First-principles data

1. LiScBr4 (Cmmm): PBE+D3(BJ) volume of the unit cell 319.2 Å³, number of atoms in the cell 12
2. Hg2STe (P4/mmm, #123): DFT (r2SCAN) volume of the unit cell 99.43 Å³, number of atoms in the cell 4
3. Rb2GeTeO6 (R3): DFT (r2SCAN) volume of the unit cell (hexagonal axes) 464.4 Å³, number of atoms in the cell 30
4. Ge3S2Se4 (P-3m1, #164): r2SCAN+D3(BJ) volume of the unit cell 196.4 Å³, number of atoms in the cell 9
5. indium gallium aluminum sulfide In2GaAlS6 (Cm, #8): SevenNet-0 (machine-learned potential) volume of the unit cell 474.2 Å³, number of atoms in the cell 20
6. α-NaS (P-62m, #189): DFT-PBEsol volume of the unit cell (12 atoms) 263.0 Å³, volume per atom 21.92 Å³
7. potassium lanthanum titanium oxide KLaTi2O6 (Amm2, #38): MACE-MPA-0 (machine-learned potential) volume of the unit cell (Z = 2) 245.5 Å³
8. KGdPd6 (Fm-3m): DFT (r2SCAN) volume of the unit cell (32 atoms) 565.4 Å³, volume per atom 17.67 Å³
9. SrAgSn6 intermetallic (P4/mmm, #123): DFT-PBEsol volume of the unit cell (8 atoms) 231.3 Å³
10. TaV2Pd9 intermetallic (P-3m1, #164): hybrid DFT (HSE06) volume of the unit cell (12 atoms) 179.1 Å³
11. Ti8O2N3 (C2/m, #12): DFT (r2SCAN) volume of the unit cell (26 atoms) 297.7 Å³, volume per atom 11.45 Å³
12. PdSiS (Pca21): DFT (r2SCAN) volume of the unit cell (12 atoms) 197.3 Å³